| Formula | Space group | Functional | Incompressibility [GPa] |
|---|---|---|---|
| Ti2WCu6 | P6/mmm | EAM (force field) | 125 |
| Ru$_{2}$Y$_{3}$Ge | P4/mmm, no. 123 | r2SCAN | 104 |